- SrPtSn2Si in I4mm, no. 107: PBEsol unit-cell volume (10 atoms) 229.5 Å³, volume per atom 22.95 Å³
- Pb2SnSeTe2 in P3m1, no. 156: PBEsol unit-cell volume (Z = 1) 185.3 Å³, volume per atom 30.89 Å³
- Be5Si2N6 in P2_12_12, no. 18: HSE06 unit-cell volume (52 atoms) 393.6 Å³
- Y6AsP4Bi in C2/m: PET-OMAD-S (machine-learned potential) unit-cell volume 567.0 Å³, number of formula units Z 2
- Eu4As2O in I4/mmm, no. 139: SevenNet-0 (machine-learned potential) unit-cell volume (14 atoms) 363.1 Å³
- Mg2InN in Pmmn, no. 59: HSE06 unit-cell volume (8 atoms) 133.9 Å³, volume per atom 16.74 Å³
- Bi3O4Cl in P4/mmm, no. 123: PBEsol unit-cell volume (Z = 1) 137.1 Å³
- L12 LuPt3 in Pm-3m: BLYP unit-cell volume (4 atoms) 72.20 Å³, volume per atom 18.05 Å³
- BiGaTe3 in Cmc2_1, no. 36: PET-OMat-S+D3(BJ) (machine-learned potential) unit-cell volume (Z = 4) 680.7 Å³, volume per atom 34.03 Å³
- As4Se3 in R-3m, no. 166: HSE06+D3(BJ) unit-cell volume (hexagonal axes) 442.7 Å³, number of atoms in the cell 21
- Ba2OSe in P4/nmm, no. 129: r²SCAN+rVV10 unit-cell volume (8 atoms) 232.6 Å³, volume per atom 29.07 Å³
- defect chalcopyrite HgGa2Te4: r2SCAN unit-cell volume (14 atoms) 458.6 Å³
- HfTi3Si2Ge2 in Pmm2: WC unit-cell volume (8 atoms) 126.6 Å³, volume per atom 15.82 Å³
- MgPb2SnSe2S2 in P2/m, no. 10: PBEsol unit-cell volume 196.9 Å³, number of atoms in the cell 8
- Sc5Ru4Pb in R-3m, no. 166: r2SCAN unit-cell volume (hexagonal axes, Z = 3) 528.0 Å³
- NbW3Mo in Fmm2, no. 42: MACE-MPA-0 (machine-learned potential) unit-cell volume (Z = 4) 327.7 Å³
- ZrTiNi4Si4 in Cmmm, no. 65: LDA unit-cell volume 253.2 Å³, number of atoms in the cell 20, volume per atom 12.66 Å³
- La2Th3 in R-3m, no. 166: r²SCAN+rVV10 unit-cell volume (hexagonal axes, Z = 3) 493.5 Å³
- Zn3HgS2Se2 in Pmm2, no. 25: Stillinger-Weber (force field) unit-cell volume 181.0 Å³, number of formula units Z 1
- Nb3Se5Cl7 in P21/m: r2SCAN unit-cell volume (Z = 2) 807.9 Å³
- CO2 in P6_222, no. 180: MACE-MPA-0 (machine-learned potential) unit-cell volume 77.60 Å³, number of atoms in the cell 9, volume per atom 8.622 Å³
- MgZn3Te4 in P-43m, no. 215: PET-MAD-S 1.6 (machine-learned potential) unit-cell volume 237.9 Å³, number of formula units Z 1
- Li2Se in Pnma, no. 62: r2SCAN unit-cell volume 200.9 Å³, number of formula units Z 4
- YCu2Si2 in I4/mmm, no. 139: BEEF-vdW unit-cell volume (10 atoms) 159.0 Å³
- perovskite-type LuRh3B: PBE unit-cell volume (Z = 1) 73.11 Å³
- Mg2Sc2Pd in I4/mmm, no. 139: PBEsol unit-cell volume (Z = 2) 207.9 Å³
- PbSnTe2 in R-3m, no. 166: r2SCAN unit-cell volume (hexagonal axes) 404.3 Å³, number of formula units Z 3, volume per atom 33.69 Å³
- CsCu3Te2 in C2/m, no. 12: r²SCAN+rVV10 unit-cell volume 601.2 Å³, number of atoms in the cell 24
- Sr2RuInO6 in Fm-3m, no. 225: SevenNet-0 (machine-learned potential) (remark: not the ground state) unit-cell volume 546.9 Å³, number of formula units Z 4
- TaSbO5 in I4mm, no. 107: PET-MAD-S 1.6 (machine-learned potential) unit-cell volume 256.2 Å³, number of atoms in the cell 14
- AuAl in P4/nmm, no. 129: r²SCAN+SOC unit-cell volume 66.49 Å³, number of formula units Z 2
- ScNbCoAl3 in P6_3mc, no. 186: r2SCAN unit-cell volume (12 atoms) 189.1 Å³